First-principles data

At the DFT (r2SCAN) level, rhombohedral ZnSiF<sub>6</sub> (R-3) (anion: F) shows an energy change on hydrolysis to give HF of 0.34 eV per H₂O.